At the DFT-PBEsol level, Bi2FeAlO6 (Amm2, No. 38) (remark: not the ground state; doubtful: the cells may be in different spin or electronic states, so their differences needn't come from the stated change) shows a unit-cell volume (20 atoms) of 230.3 Å³.
At the MACE-MPA-0+D3(BJ) (machine-learned potential) level, Cd2Al2Te5 (P-3m1, No. 164) shows a unit-cell volume of 274.9 Å³, a number of atoms in the cell of 9 and a volume per atom of 30.54 Å³.
At the DFT-PBE level, HfP (P6_3/mmc, No. 194) shows a unit-cell volume of 73.78 Å³ and a number of formula units Z of 2.
According to DFT-PBEsol, Sc2AuAl (P4/mmm) has a unit-cell volume (4 atoms) of 76.23 Å³ and a volume per atom of 19.06 Å³.
At the SevenNet-0 (machine-learned potential) level, SrMgFeH6 (F-43m) shows a unit-cell volume of 343.8 Å³ and a number of atoms in the cell of 36.
At the DFT-r2SCAN level, Li3Ga7 (R-3m, No. 166) shows a unit-cell volume (hexagonal axes, Z = 6) of 1052 Å³.
According to DFT-PBE, wurtzite CdSe (P6_3mc, No. 186) has a unit-cell volume (Z = 2) of 120.3 Å³ and a volume per atom of 30.07 Å³.
According to DFT-PBE, 2H-SiC has a unit-cell volume of 42.21 Å³ and a number of atoms in the cell of 4.
According to DFT-PBEsol, AgAlCl3I (P1) has a unit-cell volume of 186.2 Å³ and a number of atoms in the cell of 6.
According to r2SCAN+rVV10+SOC, K2PbO3 (Cmc2_1, No. 36) has a unit-cell volume (24 atoms) of 434.5 Å³.
According to DFT-PBEsol, ScMo (P4/nmm, No. 129) has a unit-cell volume (Z = 2) of 75.60 Å³.
At the rVV10 level, Ta2CS2 (C2/m) shows a unit-cell volume (10 atoms) of 163.7 Å³ and a volume per atom of 16.37 Å³.
At the DFT-r2SCAN level, InGaPSb (P3m1, No. 156) shows a unit-cell volume of 108.9 Å³ and a number of formula units Z of 1.
According to DFT-PBEsol, CoAl (P213) has a unit-cell volume (8 atoms) of 93.91 Å³ and a volume per atom of 11.74 Å³.
At the DFT-HSE06 level, CuHgAlTe3 (P222_1, No. 17) shows a unit-cell volume of 722.2 Å³ and a number of formula units Z of 4.
At the r2SCAN+SOC level, Y3PTe2 (P-3m1, No. 164) shows a unit-cell volume (6 atoms) of 162.5 Å³.
At the rev-vdW-DF2 level, Ba2Hg (I4/mmm) shows a unit-cell volume (6 atoms) of 270.0 Å³ and a volume per atom of 45.00 Å³.
According to revPBE, B2NAs (P-4m2, No. 115) has a unit-cell volume (Z = 1) of 38.93 Å³ and a volume per atom of 9.732 Å³.
At the DFT-r2SCAN level, Zr4LiCu (Cmmm, No. 65) shows a unit-cell volume of 238.0 Å³ and a number of atoms in the cell of 12.
At the CHGNet 0.3.0+D3(BJ) (machine-learned potential) level, GaSb shows a unit-cell volume of 226.5 Å³, a number of atoms in the cell of 8 and a volume per atom of 28.31 Å³.
At the DFT-r2SCAN level, CdHgTe2 (P3m1, No. 156) shows a unit-cell volume of 141.8 Å³ and a number of formula units Z of 1.
According to r2SCANh, Y7MgNb8O32 (P1, No. 1) has a unit-cell volume of 581.8 Å³ and a number of atoms in the cell of 48.
According to DFT-r2SCAN, Ba2HfPtO6 (Fm-3m) has a unit-cell volume (Z = 4) of 547.6 Å³ and a volume per atom of 13.69 Å³.
At the DFT-r2SCAN level, rhombohedral SbI3 (R-3) shows a unit-cell volume (hexagonal axes, 24 atoms) of 1063 Å³.
According to DFT-HSE06, In27As26N (P1, No. 1) has a unit-cell volume of 1502 Å³ and a number of formula units Z of 1.
At the PET-OMat-S (machine-learned potential) level, Sc6GeS5 (C2/m, No. 12) shows a unit-cell volume of 441.5 Å³ and a number of atoms in the cell of 24.
According to PET-OMAD-S (machine-learned potential), LiNbO2 (P6_3/mmc, No. 194) has a unit-cell volume (8 atoms) of 75.18 Å³.
According to DFT-r2SCAN, Mo4C3Si (Pmm2, No. 25) has a unit-cell volume (8 atoms) of 92.24 Å³ and a volume per atom of 11.53 Å³.
At the DFT-PBEsol level, MgPd4Zn4 (I4/mmm, No. 139) shows a unit-cell volume of 256.4 Å³ and a number of atoms in the cell of 18.
According to DFT-r2SCAN, Ta3W (Immm, No. 71) has a unit-cell volume of 139.5 Å³ and a number of atoms in the cell of 8.
At the DFT-r2SCAN level, V4Cr2C3H3 (C2/m) shows a unit-cell volume (Z = 2) of 195.8 Å³.
At the B3LYP level, ZnY2F8 (C2/m, No. 12) shows a unit-cell volume of 300.8 Å³ and a number of formula units Z of 2.